Computed values

At the DFT-r2SCAN level, the (101) surface of LuRuB2 [Pnma] shows a surface energy γ of 2.10 J m-2.
At the DFT-r2SCAN level, BaHfSi3O9 [P-6c2] (at 600 K) shows a lattice thermal conductivity κL in the a direction of 1.4 W/(m·K), a κ_lat (b axis) of 1.4 W/(m·K) and a c-axis lattice thermal conductivity of 2.0 W/(m·K).
At the DFT-PBE level, LiCaAlF6 [P-31c] shows a formation energy per atom of -3.57 eV/atom.
At the r2SCAN with HSE06 band edges level, S on Ga's site in Ga2SiS [I-42d] (remark: further charges may be stable) shows a number of unpaired electrons per defect of charge 0 of 1 and a number of unpaired electrons per defect of charge -1 of 0.00.
According to MACE-MPA-0 (machine-learned potential), ordered Sc0.2In0.6Al0.2N [#44] has a GH of 50.71 GPa, a Hill Young's modulus EH of 134.5 GPa, a Poisson's ratio (Voigt–Reuss–Hill average) of 0.326, a longitudinal sound speed in the polycrystalline material of 5.943 km/s, a speed of sound (shear waves, polycrystal) of 3.021 km/s and a ΘD (elastic) of 413.0 K.
At the r2SCAN with HSE06 band edges level, a Ge-on-Cu antisite defect (Ge_Cu) in stannite HgCu2GeS4 (remark: further charges may be stable) shows a (3+/2+) level relative to the valence band maximum of 0.32 eV, a (3+/2+) level's depth below the conduction band minimum of 0.77 eV, a (2+/+) level relative to the valence band maximum of 0.33 eV, a (2+/+) level's depth below the conduction band minimum of 0.75 eV, a (+/0) level relative to the valence band maximum of 1.08 eV and a (+/0) level's depth below the conduction band minimum of 0.01 eV.
At the DFT-r2SCAN level, vanthoffite Na6MgS4O16 shows an n-type DOS effective mass of 0.53 mₑ, a Nc at room temperature of 9.7e+18 cm⁻³, an E_CB2 − E_CB1 of 1.63 eV, an effective mass of a hole (m*h) of 16 mₑ, a mdh* of 14 mₑ and a VB effective density of states at room temperature of 1.3e+21 cm⁻³.
At the DFT-r2SCAN level, SnRhTi [#194] shows a minimum Rh–Sn interatomic distance of 2.64 angstrom and a dNN(Ti–Ti) of 2.79 angstrom.
At the r2SCAN+rVV10 level, ZnTl2Se4 [#82] shows an average electron effective mass of 0.09 mₑ.
According to DD-RSH-CAM with spin-orbit coupling, AlZnAsSe [#25] has a calculated difference between the lowest direct and fundamental band gaps (E_dir − Eg) in DD-RSH-CAM of 0.00 eV.
At the DFT-r2SCAN level, TiHfCuS4 [#74] shows a DOS(EF) (with SOC) of 0.33 per eV per atom and a cohesion energy calculated with SO coupling of 5.20 eV/atom.
According to PET-OMAD-S (machine-learned potential), CuPt2W [#123] ((100) in-plane biaxial strain of +1.5%, no out-of-plane cell relaxation) (remark: without LO-TO splitting) has a maximum zone-center phonon frequency (no LO-TO splitting) of 191 cm⁻¹.